First-principles data

Formula, Symmetry, Method, Result
PbZnSSe, P-6m2, rVV10, volume of the unit cell 185.3 Å³; number of formula units Z 2
Al4P3As, R3m, vdW-DF-cx, volume of the unit cell (hexagonal axes) 507.1 Å³; number of atoms in the cell 24; volume per atom 21.13 Å³
NaAuSe, P4/nmm, revPBE, volume of the unit cell 139.4 Å³; number of atoms in the cell 6
InHg3I4, Cmcm, r2SCAN+rVV10, volume of the unit cell (32 atoms) 1218 Å³
orthorhombic Cu2BaSe2, -, DFT (LDA), volume of the unit cell (20 atoms) 405.1 Å³
Y6InBiO2, Fm-3m, DFT-HSE06, volume of the unit cell (40 atoms) 872.4 Å³
Mg2STe, I-42d, DFT-HSE06, volume of the unit cell 441.2 Å³; number of formula units Z 4; volume per atom 27.57 Å³
TlMnRbF6, Imma, PBE+U, volume of the unit cell 717.8 Å³; number of atoms in the cell 36
HfNbCN, P4/mmm, DFT-r2SCAN, volume of the unit cell (4 atoms) 45.68 Å³; volume per atom 11.42 Å³
Zr2TiNi3PdAs4, Pm, DFT-r2SCAN, volume of the unit cell 179.0 Å³; number of formula units Z 1
LaBS3, Pna21, r2SCAN+rVV10, volume of the unit cell 418.2 Å³; number of atoms in the cell 20; volume per atom 20.91 Å³
Ga3Al3Mn2, C222, DFT-PBEsol, volume of the unit cell 219.8 Å³; number of atoms in the cell 16
Fe8Pt, I4/mmm, DFT-r2SCAN, volume of the unit cell (Z = 2) 220.3 Å³
AlGa2In2As5, R3m, PET-MAD-S 1.6 (machine-learned potential), volume of the unit cell (hexagonal axes) 752.1 Å³; number of atoms in the cell 30; volume per atom 25.07 Å³
Ti2La2SiO9, C2/m, DFT-r2SCAN, volume of the unit cell 698.9 Å³; number of formula units Z 4
IrF3, R-3c, r2SCAN+rVV10, volume of the unit cell (hexagonal axes) 282.7 Å³; number of formula units Z 6
Ga2PBi, I-42d, DFT-PBEsol, volume of the unit cell (Z = 4) 401.5 Å³; volume per atom 25.10 Å³
AgLi2AsS4, I-42m, DFT-PBEsol, volume of the unit cell (16 atoms) 324.4 Å³
LuYLi6Sb4, C2/m, DFT-HSE06, volume of the unit cell 500.5 Å³; number of atoms in the cell 24; volume per atom 20.85 Å³
L10 CuNi, -, DFT-PBEsol, volume of the unit cell (2 atoms) 21.54 Å³
CdPtW, P4/nmm, MACE-MPA-0 (machine-learned potential), volume of the unit cell 102.3 Å³; number of formula units Z 2
AlZr6SiC4, P-6m2, PET-OMat-S (machine-learned potential), volume of the unit cell 187.5 Å³; number of atoms in the cell 12
CrLa2MgO6, R-3, DFT-PBEsol, "volume of the unit cell (hexagonal axes, 30 atoms) 345.7 Å³"
GaAlNP, P3m1, WC, volume of the unit cell 60.29 Å³; number of formula units Z 1
In4B2P3Sb2As, Cm, PET-OMAD-S (machine-learned potential), volume of the unit cell (Z = 2) 503.2 Å³
HfBa2Se4, I4/mmm, DFT-HSE06, volume of the unit cell (14 atoms) 436.7 Å³
Co6Ta2Mo2O17, R32, r2SCAN+U+rVV10, volume of the unit cell (hexagonal axes) 982.5 Å³; number of atoms in the cell 81; volume per atom 12.13 Å³
alpha-V2O5, Pmmn, r2SCAN+rVV10, volume of the unit cell (Z = 2) 172.6 Å³
Ni2YGe2, I4/mmm, r2SCAN+U, volume of the unit cell 158.9 Å³; number of atoms in the cell 10
Ga2Al5P4Bi3, R3m, PET-OMAD-S (machine-learned potential), volume of the unit cell (hexagonal axes) 1035 Å³; number of atoms in the cell 42; volume per atom 24.65 Å³
NiRuHfSi2, I-4m2, HSE12, volume of the unit cell 141.3 Å³; number of atoms in the cell 10; volume per atom 14.13 Å³
BeCrB3O7, R3m, r2SCAN+U, "volume of the unit cell (hexagonal axes, 36 atoms) 294.5 Å³"